Mo2BSi (P63/mmc) | rev-vdW-DF2 (remark: doubtful: it includes the strain energy of another functional's geometry) | formation energy: -0.32 eV per atom
C₁₇H₉Cl₂NO₃Pb (P1̄, triclinic) | r²SCAN+rVV10 | field gradient Vzz (N): -7.19 ×10²¹ V/m² | field gradient's asymmetry (N): 0.15 | quadrupole coupling size (N): 3.55 MHz | highest NQR line (N): 2.80 MHz | field gradient Vzz (Pb): -7.67 ×10²¹ V/m² | field gradient's asymmetry (Pb): 0.61
Ba₂Sc₂Mg₁₅ (R3̄m, rhombohedral) | DFT-r2SCAN | elastic constant (C11): 63.0 GPa | elastic constant (C12): 18.7 GPa | elastic constant (C13): 17.9 GPa | elastic constant (C33): 59.5 GPa | elastic constant (C44): 21.0 GPa | elastic constant (C14): -2.8 GPa
Bi₄SeS₃Te₂ (Pm, monoclinic) | DFT-r2SCAN | computed band gap: 1.28 eV
KPdSe₂ (R3̄m, rhombohedral) | DFT-r2SCAN | shear modulus: 11 GPa | Young's modulus: 30 GPa
LuY₃O₆ (C2, monoclinic) | DFT-HSE06 | computed least direct gap: 5.62 eV | computed band gap with spin-orbit coupling: 5.57 eV | computed least direct gap with spin-orbit coupling: 5.60 eV
In₆PuO₁₂ (R3̄, rhombohedral) | r²SCAN+U | electrons per atom (filled shells, In 5s): 0.5 | band centre from the valence band top (filled shells, In 5s): -5.20 eV | electrons per atom (filled shells, In 5p): 0.7 | band centre from the valence band top (filled shells, In 5p): -3.41 eV | electrons per atom (filled shells, Pu 6d): 1.6 | band centre from the valence band top (filled shells, Pu 6d): -3.84 eV
SrSb₂F₁₂ (P1̄, triclinic), O_{F}, 2i site, fractional coordinates 0.44, 0.79, 0.09, growth regime where this defect forms most readily | r²SCAN+rVV10 with HSE06 band edges | formation energy with Fermi level at valence band top (charge 0): 1.98 eV | formation energy with Fermi level at valence band top (charge -1): 6.14 eV